* Cd4BeSe5 (space group I-4): r²SCAN and r²SCAN+rVV10 highest polar longitudinal frequency 462 cm-1
* Na2PtC2 (space group P-3m1), at 600 K: r2SCAN median speed (heat carriers along the best direction) 6.7 km/s, median lifetime (heat carriers along the best direction) 2.2 ps
* Cu2Ga2Se3S (space group C2), fluorine atom occupying a sulfur lattice site (FS), in the growth regime where the defect forms most readily: r²SCAN with HSE06 band edges formation energy with Fermi level at valence band top (charge +1) 0.81 eV, formation energy with Fermi level at valence band top (charge 0) 2.19 eV, formation energy with Fermi level at valence band top (charge -1) 2.99 eV
* Sr4SbS2 (space group Cmcm): r²SCAN+rVV10 shifted to the HSE06 gap refractive index at long wavelengths 2.74, electronic permittivity 7.50, refractive index at 589 nm 2.52, birefringence at long wavelengths 0.198, birefringence at 589 nm 0.299, onset of direct absorption at 1 per μm 0.88 eV
* Zr8NiCu3 (space group P4/mmm): r2SCAN width of hyperbolic range 0.00 eV, mean interband ε2 from 800 to 2500 nm 47
* Rb2ZnBr4 (space group P21/c), (001) surface, ending in Br over Rb, from the bulk band edges: HSE06 surface electron affinity 1.79 eV
* ScInN2 (space group P-4m2), +1.5% uniaxial strain along [001]: r2SCAN volume 15.1 Å³/atom
* Ba3ScIrO6 (space group R-3c): r2SCAN energy above hull 0.0 meV/atom, cohesive energy 5.84 eV/atom, density 7.28 g/cm³, formation energy with spin-orbit coupling -2.726 eV/atom
* C2N2O (space group Pbca): r²SCAN+D3(BJ) volume 14.5 Å³/atom
* zirconium(III) chloride (ZrCl3) (space group C2/m): r²SCAN+rVV10 hole mass (along b) 1.7 m_e, hole mass (at 12° from a) 3.9 m_e, hole mass (at 12° from the normal to the ab plane) 20 m_e
* RbK2MgCl5 (space group Immm): HSE06 calculated least direct gap 6.14 eV, calculated band gap with spin-orbit coupling 6.11 eV
* Na2GeBr4 (space group Pbam): r²SCAN+rVV10 energy above hull 23 meV/atom, cohesive energy 3.00 eV/atom, density 3.78 g/cm³
* MgHgSn2As4 (space group I-4), antimony atom occupying a tin lattice site (SbSn), 2d site at (0, 0.5, 0.75), at the chemical potential limit giving the lowest defect formation energy: r²SCAN+rVV10 with HSE06 band edges formation energy with Fermi level at valence band top (charge +1) 0.23 eV, formation energy with Fermi level at valence band top (charge 0) 0.68 eV
* Ag2MnF6 (space group P-3): r²SCAN+U highest phonon frequency 648 cm-1, highest longitudinal phonon frequency at gamma 618 cm-1, mean phonon frequency 253 cm-1, Debye temperature of the mean phonon frequency 485 K, widest phonon gap 123 cm-1, zero point energy 47.0 meV/atom
* HfCu4Zn8 (space group I4/mmm): r2SCAN states at the Fermi level 0.33 per eV per atom
* SiC(110) [F-43m]/TlAlF4(001) junction: r²SCAN+rVV10 work of separation 0.254 J/m², shortest distance across 2.67 Å, interface dipole 0.443 eV
* P-3m1 Pr2O3(01-11) on P4/nmm LaOF(101): r²SCAN+rVV10 with HSE06 band edges (remark: 4f levels left out) valence offset (film less substrate) 0.18 eV, conduction offset (film less substrate) -1.02 eV
* (01-1)-oriented LiBaAl3N4 surface (space group P-1): HSE06, as a correction to r²SCAN (remark: about 1.3 eV more on a face of like energy) surface electron affinity by HSE06 -0.67 eV, surface ionisation energy by HSE06 at the most stable face 3.01 eV
* CaS(100)/Rb2HgO2(001) junction, fit 2: r²SCAN+rVV10 with HSE06 band edges valence offset (film less substrate) -0.300 eV, conduction offset (film less substrate) -0.297 eV
* C8H6Br2HgN4 (space group P21/c), positive charge carriers (holes): r²SCAN+SOC Seebeck coefficient at 300 K (doping 1e+18 per cm³) 560 μV/K, Seebeck coefficient at 300 K (doping 1e+19 per cm³) 364 μV/K, Seebeck coefficient at 300 K (doping 1e+20 per cm³) 189 μV/K, Seebeck coefficient at 300 K (doping 1e+21 per cm³) 91 μV/K
* Cu2CdSnTe4 (space group Aem2): PET-OMAD-S (machine-learned potential) transverse speed of sound in a polycrystal 1.491 km/s, elastic Debye temperature 161.6 K
* MgRuGe4 (space group I4/mcm): r2SCAN absorption of a small sphere in water (400 to 700 nm) 9.7 μm²/μm³, absorption of a small sphere in water (700 to 1350 nm) 2.2 μm²/μm³
* Na2GaAlTe4 (space group I-4): r²SCAN+rVV10 electron mass (in the ab plane) 1.4 m_e, electron mass (along c) 0.65 m_e
* Zr2RuPdSb2 (space group I-42d): r²SCAN+SOC (remark: The undoped crystal's own electrons and holes change the coefficient by 10 μV/K or more up to 10¹⁹ per cm³ at 900 K, and the second set's often at heavier doping and lower temperature too. Those values hang on the gap, and on giving electrons and holes the same relaxation time. HSE06 gives these bands a gap of 1.14 eV) undoped Seebeck coefficient (600 K) -30 μV/K, undoped Seebeck coefficient (900 K) -55 μV/K
* (001)-oriented CaCo2As2 surface (space group I4/mmm), top layer a half-occupied layer of Ca, then As: r2SCAN surface energy 0.84 J/m2
* Sr2ZnBi2 (space group Pbcm): r²SCAN+rVV10 gap slope with pressure -51.8 meV/GPa, calculated gap slope with log volume 1.78 eV, hydrostatic bulk modulus 34.3 GPa
* BaAuZn2Al (space group I4mm): r2SCAN electrons per atom (filled shells, Ba 5p) 6.0, band centre from the Fermi level (filled shells, Ba 5p) -13.54 eV, electrons per atom (filled shells, Au 5d) 9.8, band centre from the Fermi level (filled shells, Au 5d) -4.78 eV, electrons per atom (filled shells, Zn 3d) 10, band centre from the Fermi level (filled shells, Zn 3d) -7.42 eV
* SrInBi (space group Pnma): r²SCAN+rVV10 field gradient Vzz (Sr) 3.98 ×10²¹ V/m², field gradient's asymmetry (Sr) 0.28, quadrupole coupling size (Sr) 29.3 MHz, highest NQR line (Sr) 4.86 MHz, field gradient Vzz (In) 10.8 ×10²¹ V/m², field gradient's asymmetry (In) 0.75
* Zr0.925Ge0.075O2 (space group P21/c), chemically disordered alloy: r2SCAN mixing energy 23.6 meV/atom, interaction parameter 1.021 eV per shared site, density 5.76 g/cm³, volume above Vegard's law 0.9 %
* V2F7 (space group Imma): HSE06 calculated least direct gap 2.72 eV
* IrPtTe6 (space group R-3): PET-OMat-S (machine-learned potential) shear modulus (Hill average) 33.10 GPa, Young's modulus (Hill average) 85.44 GPa, elastic constant C11 120.1 GPa, elastic constant C12 42.29 GPa, elastic constant C13 47.07 GPa, elastic constant C33 100.1 GPa
* Ruddlesden-Popper Sr2FeO4: r²SCAN+DMFT at 600 K magnetic ions' share of the states at the poorer edge of the gap by DMFT, taken as 0 if there is no gap or a wide band sets it 78 %